MACE-MPA-0 (machine-learned potential) predicts that Cd4SO3 (Pm-3m) has a bulk modulus B of 115 GPa. bond-order (force field) predicts that wurtzite ZnTe has a bulk modulus B of 59 GPa. In experiments on ZnTe (cubic ZnS type, F-43m), the bulk modulus is 51 GPa (mean cation polyhedral modulus, equals crystal's by symmetry). r2SCAN meta-GGA predicts that Nb2FeB2H (P4/mbm, #127) has a bulk modulus B of 250 GPa. r2SCAN meta-GGA predicts that ZrTaNb2Co2 (Fmm2, #42) has a bulk modulus B of 190 GPa. r2SCAN+rVV10 gives Na2B3O (Cmcm, #63) a bulk modulus B of 77 GPa. DFT (PBEsol) predicts that RbYS2 (R-3m, #166) ((0001) plane strained biaxially by +1.6%) has a bulk modulus B of 43 GPa. DFT (PBEsol) gives VMoCSi (P3m1, #156) a bulk modulus B of 243 GPa. r2SCAN meta-GGA predicts that 15R-ZnS has a bulk modulus B of 78 GPa. Experiment gives ZnS (zincblende, F-43m) a bulk modulus of 76.37 GPa. PET-OMat-S (machine-learned potential) gives WMoCSi (Pmm2, #25) a bulk modulus B of 242 GPa. r2SCAN+rVV10 gives K2Ti5O8N2 (C2/m) a bulk modulus B of 92 GPa. r2SCAN+rVV10 gives Tl2BaCr2O8 (R-3m, #166) a bulk modulus B of 50 GPa. DFT (PBEsol) gives Li4Br3Cl (Pm-3m, #221) a bulk modulus B of 30 GPa. r2SCAN+rVV10 predicts that MgTh2N3I (P-3m1) has a bulk modulus B of 67 GPa. r2SCAN+rVV10 gives K3Sb (P63/mmc, #194) a bulk modulus B of 14 GPa. r2SCAN meta-GGA gives Zr2RuCd (Fm-3m, #225) a bulk modulus B of 141 GPa. PET-OMat-S (machine-learned potential) gives TiMo3 (Cmmm, #65) a bulk modulus B of 205 GPa.